DFT results

r2SCAN gives AgPSe [Pnma] a reflectivity (450 nm) of 36 %, a reflectivity (550 nm) of 33 %, a reflectivity (633 nm) of 32 % and a reflectivity (650 nm) of 32 %.
r2SCAN predicts that ScPdPtCu [I-4m2, #119] has a formation enthalpy of -0.81 eV/atom.
r2SCAN gives PtGeS [Pca21] (at 300 K) a lattice thermal conductivity along the a axis of 23 W/mK, a κ_L along b of 19 W/mK and a lattice thermal conductivity along the c axis of 25 W/mK.
EV93 gives In2Al3As3P2 [Imm2, #44] an effective mass of electrons of 0.19 m_e.
r2SCAN gives SrDyAl3O7 [Cmm2, #35] a volume per atom of 12.9 Å³/atom.
HSE06 gives MgMnB4 [Pbam] (remark: the magnetic order is undecided) a net magnetic moment μ of 0.00 μB/atom.
r2SCAN+rVV10 gives Cs6Br5Cl [C2/m, #12] a volume per atom of 46.1 Å³/atom.
PBEsol gives Cr2Co3 [I4/mmm, #139] (at 5 GPa) (remark: doubtful) a net magnetic moment μ of 0.08 μB/atom.
r2SCAN+rVV10 predicts that Ce2AsTe3 [P-4m2, #115] has a Ce 5d orbital occupancy per atom of 2.1, a Ce 4f orbital occupancy per atom of 1.2, a barycentre of the filled part of the Ce 4f band referenced to the Fermi energy of -0.52 eV, an As 4s orbital occupancy per atom of 1.8, a barycentre of the filled part of the As 4s band referenced to the Fermi energy of -10.51 eV and an As 4p orbital occupancy per atom of 3.5.
SG4 predicts that Ti4TaRu3Cu2 [Cm, #8] has a density of states within about 0.4 eV of the Fermi energy of 0.685 states/eV per atom.
HSE06 gives cubic RbMnCl3 a magnitude of the largest Mn magnetic moment within atomic spheres of 4.48 Bohr magnetons. In experiments on RbMnCl3 (phase not stated), the ordered moment is 3.9 μB (for Mn, 4.2 K, from (100)+(003)+(101) magnetic lines, neutron diffraction).
r2SCAN predicts that Ag3RuF8 [C222, #21] has a mean Bader atomic volume of silver of 21.0 Å^3, a mean Bader atomic volume of ruthenium of 10.0 Å^3 and a mean Bader atomic volume of fluorine of 15.2 Å^3.